Simulation summary

ordered RbNaTe₀.₅Se₀.₅ (No. 99) / r²SCAN+rVV10 / energy above hull: 11 meV/atom / cohesive energy: 2.77 eV/atom / density: 3.50 g/cm³ / formation energy with spin-orbit coupling: -1.244 eV/atom
Ca2Fe(BO3)2 (C2/m) / r²SCAN+U / energy above hull: 29 meV/atom / density: 3.62 g/cm³
cesium tantalum fluoride (CsTaF₃) (No. 221) / PBEsol (remark: doubtful: a missing or small moment may come from starting with too little spin, or none) / density of states within about 0.4 eV of the Fermi level: 0.890 states/eV per atom
copper zinc oxide (Cu₂ZnO₃) (No. 59) / r²SCAN / distance to the next valence band of its spin: 0.00 eV
ordered AlSb₀.₁₂₅As₀.₈₇₅ (No. 216), Mg substituting for Al, Wyckoff site 16e at 0.13, 0.13, 0.13, growth conditions giving the lowest defect formation energy / r²SCAN with HSE06 band edges (remark: further charges may be stable) / formation energy with Fermi level in mid gap: 0.81 eV
Fe₂CoAl₈ intermetallic (No. 12) / r²SCAN / volume: 14.3 Å³ per atom
MgInSn4 (C2/m) / r²SCAN / states at the Fermi level per eV per atom of its element (In 5s): 0.11 / states at the Fermi level per eV per atom of its element (In 5p): 0.29 / states at the Fermi level per eV per atom of its element (Sn 5s): 0.078 / states at the Fermi level per eV per atom of its element (Sn 5p): 0.46
Fe(NH3)2C2O4 (C2/c) / r²SCAN+U+rVV10 / percent change of axes for 1 percent of volume (a): 0.45 / percent change of axes for 1 percent of volume (b): 0.64 / percent change of axes for 1 percent of volume (c): 0.16
copper molybdenum selenide (Cu₂MoSe₄) (No. 121) / HSE06 + spin-orbit coupling / undoped Seebeck coefficient (900 K): 365 μV/K
scandium sulfide (Sc₃S₄) (No. 12) / r²SCAN (remark: metallic, and in good metals electrons carry most of the heat) / electronic thermal conductivity by Wiedemann Franz at 300 K: 22 W/(m K) / bulk over shear modulus: 1.83 / longitudinal sound speed: 6.62 km/s / transverse sound speed: 3.72 km/s / mean sound speed: 4.14 km/s / Debye temperature: 450 K / minimum lattice thermal conductivity: 1.0 W/(m K)
Ti₂Ni₃Pt₄ intermetallic (No. 12) / r²SCAN / elastic constant (C46): 10.8 GPa
Na4PtIn3O8 (C2/m) / r²SCAN / distance to the next valence band of its spin: 0.84 eV
K₂Ru(SO₄)₂·6H₂O (No. 14), neutral vacant K site, in the potassium-rich limit / r²SCAN / unrelaxed formation energy: 2.97 eV
TaRhPt (Imm2) / r²SCAN / volume: 15.4 Å³ per atom
ZrCo6Ga5 (Cmmm) / r²SCAN / mean Bader basin volume (Zr): 12.1 Å³ / mean Bader basin volume (Co): 12.6 Å³ / mean Bader basin volume (Ga): 12.3 Å³
CaY2Se4 (P2/m), Te substituting for Se (5-fold site), 1 in 16 / rMS-RPBEl (remark: doubtful: it includes the strain energy of another functional's geometry) / substitution energy: 0.81 eV
rubidium lead neptunium iodide (RbPb₂NpI₈) (No. 10) / r²SCAN+U / sizes of spin moments (with spin-orbit coupling, Np): 3.74 μB / net spin moment (with spin-orbit coupling): 3.89 μB per formula unit
YTaN2 (Pnma) / r²SCAN / shear modulus: 155 GPa / Young's modulus: 380 GPa / Poisson ratio: 0.23 / density: 9.86 g/cm³ / hydrostatic bulk modulus: 229 GPa / universal anisotropy index: 0.05
ordered Cs₂S₀.₅Se₀.₅ (No. 166) / MACE-MPA-0 (machine-learned potential) / bulk modulus: 18 GPa
xenon(II) fluoride nitrate (No. 14) / HSE06 / computed least direct gap: 4.45 eV / computed band gap with spin-orbit coupling: 4.44 eV / computed least direct gap with spin-orbit coupling: 4.44 eV
Nb2Hf2GeSi (P4mm) / r²SCAN+SOC / density of states within about 0.2 eV of the Fermi level: 0.637 states/eV per atom
LiPr₂Ni₂ intermetallic (No. 71), (011) face / RPBE (remark: on (011), next to Li, Ni and Pr) / barrier to splitting adsorbed N2 in RPBE: 0.67 eV
Tl2GeTe3O12 (R-3m) / r²SCAN / nearest neighbours (Ge–O): 1.88 Å / nearest neighbours (Te–O): 1.88 Å / nearest neighbours (Tl–O): 2.98 Å
magnesium rhodium phosphide (MgRh₂P) (No. 62) / r²SCAN / nearest neighbours (Rh–P): 2.32 Å / nearest neighbours (Mg–P): 2.57 Å
SiC, Au migration by the interstitial mechanism, 3C, charge +1 / r²SCAN (remark: this method missed its lab check) / migration barrier (in all three dimensions): 1.77 eV
SrSi4O9 (P21) / r²SCAN / bulk modulus: 45 GPa
tungsten manganese boride (WMn₂B₄) (No. 71) / PBEsol / current weighted mean free path at 300 K: 15 nm / currents spin polarisation towards the majority: 38 %
Rb2Co2PtS4 (Fmmm) / r²SCAN / mean spins with what they induce (Co): 1 μB
Sr₂AgHg intermetallic (No. 38) / r²SCAN / wavelength (dip in reflectance): 480 nm / reflectance (dip in reflectance): 48 %
Tl₅Se₂I (No. 140) / r²SCAN+rVV10 / rms displacement at 298 K (Tl, c): 0.170 Å / rms displacement at 298 K (Tl, perpendicular to c): 0.173 Å / rms displacement at 298 K (Se, c): 0.186 Å / rms displacement at 298 K (Se, perpendicular to c): 0.138 Å / rms displacement at 298 K (I, c): 0.149 Å / rms displacement at 298 K (I, perpendicular to c): 0.167 Å
C₁₇H₁₄BrNO₄ (No. 2) / r²SCAN+rVV10 / volume: 9.7 Å³ per atom
Ag₂GeSeS₂ (No. 36) / r²SCAN+rVV10 / density: 5.17 g/cm³ / energy above competing phases: 19 meV/atom / cohesive energy: 3.47 eV/atom